We ran r2SCAN+U on PrCu3Ru4O12 (Im-3) and found that its bare Drude plasma energy is 2.05 eV, its lowest volume plasmon energy E_p is 12.05 eV, its α_s (opaque sample) is 68 %, its T_vis of a 10 nm film is 64 % and its average imaginary part of the interband relative permittivity (800–2500 nm) is 8.4.
When Hf2WGa2 (P4/mbm) is calculated with DFT (r2SCAN), the bare Drude plasma energy is 4.27 eV, the lowest unscreened intraband plasma energy over electric-field directions is 3.92 eV, the lowest volume plasmon energy E_p is 18.44 eV, the α_s (opaque sample) is 49 %, the T_vis of a 10 nm film is 31 % and the width of the hyperbolic region is 0.00 eV.